Simulation summary

Rb₃Y₂BiSe₆ (C2/m) / r²SCAN+rVV10 shifted to the HSE06 gap / static index of refraction (electronic only) 2.43 / high-frequency dielectric constant 5.92 / real part of the complex refractive index at 589 nm 2.62 / birefringence in the long-wavelength limit 0.158 / birefringence Δn at 589 nm 0.219 / reciprocal dispersive power 9.8
MgIn2Te2Se2 (C2) / r²SCAN+rVV10 shifted to the HSE06 gap / static index of refraction (electronic only) 2.63 / high-frequency dielectric constant 6.90 / real part of the complex refractive index at 589 nm 3.02 / birefringence in the long-wavelength limit 0.103 / birefringence Δn at 589 nm 0.193 / direct optical absorption onset E_onset at 1 μm⁻¹ 2.09 eV
CsNa2Cd2Cl7 (I4/mmm) / r²SCAN+rVV10 shifted to the HSE06 gap / static index of refraction (electronic only) 1.75 / high-frequency dielectric constant 3.07 / real part of the complex refractive index at 589 nm 1.78 / birefringence in the long-wavelength limit 0.001 / birefringence Δn at 589 nm 0.003 / reciprocal dispersive power 33
Bi6MgO7(PO4)2 (C2) / r²SCAN shifted to the HSE06 gap / static index of refraction (electronic only) 2.09 / high-frequency dielectric constant 4.36 / real part of the complex refractive index at 589 nm 2.14 / birefringence in the long-wavelength limit 0.047 / birefringence Δn at 589 nm 0.051 / reciprocal dispersive power 27
Ca₂BrCl₃ (R-3m) / r²SCAN+rVV10 shifted to the HSE06 gap / static index of refraction (electronic only) 1.69 / high-frequency dielectric constant 2.86 / real part of the complex refractive index at 589 nm 1.71 / birefringence in the long-wavelength limit 0.032 / birefringence Δn at 589 nm 0.033 / reciprocal dispersive power 44
Fe₂V₃Sb(PO₄)₆ (P1) / r²SCAN+U shifted to the HSE06 gap / static index of refraction (electronic only) 1.72 / high-frequency dielectric constant 2.95 / real part of the complex refractive index at 589 nm 1.74 / birefringence in the long-wavelength limit 0.053 / birefringence Δn at 589 nm 0.058 / reciprocal dispersive power 37
Cd₂(SeO₄)(OH)₂ (C2/c) / r²SCAN shifted to the HSE06 gap / static index of refraction (electronic only) 1.75 / high-frequency dielectric constant 3.08 / real part of the complex refractive index at 589 nm 1.78 / birefringence in the long-wavelength limit 0.016 / birefringence Δn at 589 nm 0.016 / reciprocal dispersive power 40
Cs₄As₂O₇ (C2) / r²SCAN shifted to the HSE06 gap / static index of refraction (electronic only) 1.67 / high-frequency dielectric constant 2.78 / real part of the complex refractive index at 589 nm 1.69 / birefringence in the long-wavelength limit 0.018 / birefringence Δn at 589 nm 0.018 / reciprocal dispersive power 51
Li₂B₂Se₅ (C2/c) / r²SCAN shifted to the HSE06 gap / static index of refraction (electronic only) 2.54 / high-frequency dielectric constant 6.46 / real part of the complex refractive index at 589 nm 2.73 / birefringence in the long-wavelength limit 0.280 / birefringence Δn at 589 nm 0.408 / direct optical absorption onset E_onset at 1 μm⁻¹ 2.81 eV
NaC₆O₂Br₄ (P2₁/c) / r²SCAN+rVV10 shifted to the HSE06 gap / static index of refraction (electronic only) 2.12 / high-frequency dielectric constant 4.50 / real part of the complex refractive index at 589 nm 1.98 / birefringence in the long-wavelength limit 0.252 / birefringence Δn at 589 nm 1.134 / direct optical absorption onset E_onset at 1 μm⁻¹ 1.33 eV
Rb₂Zr₃OF₁₂ (R-3m) / r²SCAN shifted to the HSE06 gap / static index of refraction (electronic only) 1.58 / high-frequency dielectric constant 2.49 / real part of the complex refractive index at 589 nm 1.59 / birefringence in the long-wavelength limit 0.008 / birefringence Δn at 589 nm 0.007 / reciprocal dispersive power 71
Ag3Hg2In3Te8 (P-4) / r²SCAN+rVV10 shifted to the HSE06 gap / static index of refraction (electronic only) 3.17 / high-frequency dielectric constant 10.1 / real part of the complex refractive index at 589 nm 3.64 / birefringence in the long-wavelength limit 0.002 / birefringence Δn at 589 nm 0.048 / direct optical absorption onset E_onset at 1 μm⁻¹ 0.77 eV
Cu₃CdTi₄O₁₂ (Im-3) / r²SCAN shifted to the HSE06 gap / static index of refraction (electronic only) 2.39 / high-frequency dielectric constant 5.70 / real part of the complex refractive index at 589 nm 2.49 / reciprocal dispersive power 17 / direct optical absorption onset E_onset at 1 μm⁻¹ 3.54 eV / computed absorption onset relative to the band gap 0.32 eV
RbBiBe₂Cl₈ (R-3) / r²SCAN+rVV10 shifted to the HSE06 gap / static index of refraction (electronic only) 1.88 / high-frequency dielectric constant 3.53 / real part of the complex refractive index at 589 nm 1.93 / birefringence in the long-wavelength limit 0.017 / birefringence Δn at 589 nm 0.021 / reciprocal dispersive power 24
VClF (C2/m) / r²SCAN+U+rVV10 shifted to the HSE06 gap / static index of refraction (electronic only) 1.76 / high-frequency dielectric constant 3.10 / real part of the complex refractive index at 589 nm 1.79 / birefringence in the long-wavelength limit 0.056 / birefringence Δn at 589 nm 0.064 / reciprocal dispersive power 43
NaLi2PbF8 (P2/m) / r²SCAN shifted to the HSE06 gap / static index of refraction (electronic only) 1.54 / high-frequency dielectric constant 2.37 / real part of the complex refractive index at 589 nm 1.57 / birefringence in the long-wavelength limit 0.179 / birefringence Δn at 589 nm 0.232 / reciprocal dispersive power 19
Ti₂V₄O₉ (P-3c1) / r²SCAN+U shifted to the HSE06 gap / static index of refraction (electronic only) 2.83 / high-frequency dielectric constant 8.00 / birefringence in the long-wavelength limit 0.529 / birefringence Δn at 589 nm 1.797 / direct optical absorption onset E_onset at 1 μm⁻¹ 1.64 eV / computed absorption onset relative to the band gap 0.01 eV
FrCu₂Cl₃ (Cmcm) / r²SCAN+rVV10 shifted to the HSE06 gap / static index of refraction (electronic only) 1.83 / high-frequency dielectric constant 3.36 / real part of the complex refractive index at 589 nm 1.87 / birefringence in the long-wavelength limit 0.033 / birefringence Δn at 589 nm 0.034 / reciprocal dispersive power 34
C₁₂H₈BrF₃N₂O₃ (P-1) / r²SCAN+rVV10 shifted to the HSE06 gap / static index of refraction (electronic only) 1.84 / high-frequency dielectric constant 3.40 / real part of the complex refractive index at 589 nm 1.97 / birefringence in the long-wavelength limit 0.518 / birefringence Δn at 589 nm 0.738 / direct optical absorption onset E_onset at 1 μm⁻¹ 3.06 eV
KLa₂TaO₆ (C2/m) / r²SCAN shifted to the HSE06 gap / static index of refraction (electronic only) 1.93 / high-frequency dielectric constant 3.71 / real part of the complex refractive index at 589 nm 1.96 / birefringence in the long-wavelength limit 0.018 / birefringence Δn at 589 nm 0.019 / reciprocal dispersive power 42
LaInO3 (P63/mmc) / r²SCAN shifted to the HSE06 gap / static index of refraction (electronic only) 1.97 / high-frequency dielectric constant 3.90 / real part of the complex refractive index at 589 nm 2.02 / birefringence in the long-wavelength limit 0.028 / birefringence Δn at 589 nm 0.030 / reciprocal dispersive power 28
Na2PtSe2 (Cmc21) / r²SCAN shifted to the HSE06 gap / static index of refraction (electronic only) 2.56 / high-frequency dielectric constant 6.53 / real part of the complex refractive index at 589 nm 2.87 / birefringence in the long-wavelength limit 0.599 / birefringence Δn at 589 nm 0.794 / direct optical absorption onset E_onset at 1 μm⁻¹ 2.45 eV
FrRb5F6 (C2/m) / r²SCAN shifted to the HSE06 gap / static index of refraction (electronic only) 1.47 / high-frequency dielectric constant 2.15 / real part of the complex refractive index at 589 nm 1.48 / birefringence in the long-wavelength limit 0.000 / birefringence Δn at 589 nm 0.000 / reciprocal dispersive power 85
C₂₆H₂₂MnN₁₂ (P-1) / r²SCAN+rVV10 shifted to the HSE06 gap / static index of refraction (electronic only) 1.78 / high-frequency dielectric constant 3.16 / real part of the complex refractive index at 589 nm 1.82 / birefringence in the long-wavelength limit 0.273 / birefringence Δn at 589 nm 0.299 / reciprocal dispersive power 24
Li₂Sn(OH)₆·2H₂O (P2₁/c) / r²SCAN+rVV10 shifted to the HSE06 gap / static index of refraction (electronic only) 1.57 / high-frequency dielectric constant 2.48 / real part of the complex refractive index at 589 nm 1.59 / birefringence in the long-wavelength limit 0.017 / birefringence Δn at 589 nm 0.018 / reciprocal dispersive power 68
tungsten oxytetrachloride (WOCl₄) (I4) / r²SCAN+rVV10 shifted to the HSE06 gap / static index of refraction (electronic only) 2.22 / high-frequency dielectric constant 4.93 / real part of the complex refractive index at 589 nm 2.42 / birefringence in the long-wavelength limit 0.284 / birefringence Δn at 589 nm 0.436 / reciprocal dispersive power 6.3
PtIr₂(NH₃)₁₀Cl₁₀ (C2/m) / r²SCAN+rVV10 shifted to the HSE06 gap / static index of refraction (electronic only) 1.86 / high-frequency dielectric constant 3.46 / real part of the complex refractive index at 589 nm 1.99 / birefringence in the long-wavelength limit 0.073 / birefringence Δn at 589 nm 0.287 / direct optical absorption onset E_onset at 1 μm⁻¹ 2.16 eV
B6N6H10 (C2/c) / r²SCAN+rVV10 shifted to the HSE06 gap / static index of refraction (electronic only) 1.65 / high-frequency dielectric constant 2.72 / real part of the complex refractive index at 589 nm 1.67 / birefringence in the long-wavelength limit 0.218 / birefringence Δn at 589 nm 0.234 / reciprocal dispersive power 40
Sb4Te3Se3 (Cm) / r²SCAN+rVV10 shifted to the HSE06 gap / static index of refraction (electronic only) 5.46 / high-frequency dielectric constant 29.9 / real part of the complex refractive index at 589 nm 5.33 / birefringence in the long-wavelength limit 0.572 / birefringence Δn at 589 nm 1.640 / direct optical absorption onset E_onset at 1 μm⁻¹ 0.59 eV
C₇H₆N₆O₆ (P-1) / r²SCAN+rVV10 shifted to the HSE06 gap / static index of refraction (electronic only) 1.99 / high-frequency dielectric constant 3.95 / real part of the complex refractive index at 589 nm 2.18 / birefringence in the long-wavelength limit 0.709 / birefringence Δn at 589 nm 1.013 / reciprocal dispersive power 4.3
Na₂BaCuV₂O₈ (C2/c) / r²SCAN shifted to the HSE06 gap / static index of refraction (electronic only) 1.91 / high-frequency dielectric constant 3.65 / real part of the complex refractive index at 589 nm 1.95 / birefringence in the long-wavelength limit 0.020 / birefringence Δn at 589 nm 0.020 / reciprocal dispersive power 32
Cs₂TaCl₆ (Fm-3m) / r²SCAN+rVV10 shifted to the HSE06 gap / static index of refraction (electronic only) 1.93 / high-frequency dielectric constant 3.71 / real part of the complex refractive index at 589 nm 1.67 / direct optical absorption onset E_onset at 1 μm⁻¹ 1.51 eV / computed absorption onset relative to the band gap 0.14 eV / direct optical absorption onset E_onset at 10 μm⁻¹ 1.51 eV